Q: What does r²SCAN give for Li7O2 (lithium oxide) (P-3m1)?
A: The unit cell volume (Z = 1) is 106.3 Å³.

Task: estimate the TM result for LaWO4 (lanthanum tungsten oxide) (Cmmm).
Answer: unit cell volume 174.1 Å³ and number of formula units Z 2

Task: estimate the r²SCAN result for La3CSb (Cmmm).
Answer: unit cell volume (Z = 4) 562.0 Å³ and volume per atom 28.10 Å³

Task: estimate the PET-OMat-S (machine-learned potential) result for FeNiB2 (iron nickel boride) (Pmc2_1).
Answer: unit cell volume 63.38 Å³ and number of formula units Z 2

Q: What does r²SCAN give for AgCuIn2S4 (silver copper indium sulfide) (I-4)?
A: The unit cell volume (16 atoms) is 365.4 Å³.

Task: estimate the r²SCAN result for CaCrF5 (calcium chromium fluoride) (Immm).
Answer: unit cell volume 203.3 Å³ and number of formula units Z 2

Task: estimate the B3LYP result for β-RuP4 (P-1).
Answer: unit cell volume (Z = 3) 242.4 Å³

Q: What does r²SCAN give for CaZnSnS4 (calcium zinc tin sulfide) (Fdd2)?
A: The unit cell volume is 5221 Å³ and the number of formula units Z is 32.

Q: What does r²SCAN give for Sc4Zr2Sn3C3 (C2/c)?
A: The unit cell volume (48 atoms) is 871.7 Å³.

Q: What does HSE06 give for K2O (potassium oxide) (I4_1/amd)?
A: The unit cell volume is 351.1 Å³ and the number of formula units Z is 4.

Task: estimate the PET-OMat-S (machine-learned potential) result for SrIrGe3 (I4mm).
Answer: unit cell volume (10 atoms) 208.4 Å³

Q: What does SCAN+rVV10 give for intermetallic LaZn3Ga (I4mm)?
A: The unit cell volume (Z = 2) is 188.8 Å³.

Q: What does r2SCAN+rVV10 give for Ba6O (barium oxide) (R-3)?
A: The unit cell volume (hexagonal axes, 21 atoms) is 1038 Å³ and the volume per atom is 49.45 Å³.

Q: What does r²SCAN give for intermetallic La6ScIn2 (C2/m)?
A: The unit cell volume (18 atoms) is 593.5 Å³.

Q: What does r²SCAN give for CoAl3 (Pnma)?
A: The unit cell volume is 224.5 Å³ and the number of atoms in the cell is 16.

Task: estimate the PET-OMat-S (machine-learned potential) result for N-phase NaNbO3.
Answer: unit cell volume (hexagonal axes) 377.7 Å³ and number of atoms in the cell 30